Calculations on Bi3TeCl7 (P3m1, trigonal) with r2SCAN+rVV10 yield a barycentre of the filled part of the Te 5p band referenced to the valence band edge Ev of -0.99 eV, a per-atom electron population of the occupied Cl(3p) states of 5.4 and a barycentre of the filled part of the Cl 3p band referenced to the valence band edge Ev of -2.29 eV.
With r2SCAN+rVV10, we obtain for KTlPdBr4 (Pmmm, orthorhombic) a barycentre of the filled part of the Pd 4d band referenced to the valence band edge Ev of -1.67 eV, a per-atom electron population of the occupied Br(4p) states of 5.4 and a barycentre of the filled part of the Br 4p band referenced to the valence band edge Ev of -2.12 eV.
Calculations on BaYAgSe3 (P2_1/m, monoclinic) with r2SCAN+rVV10 yield a barycentre of the filled part of the Se 4p band referenced to the valence band edge Ev of -2.27 eV.
Calculations on Rb2NaInCl6 (Fm-3m, cubic) with r2SCAN+rVV10 yield a barycentre of the filled part of the Cl 3p band referenced to the valence band edge Ev of -1.12 eV.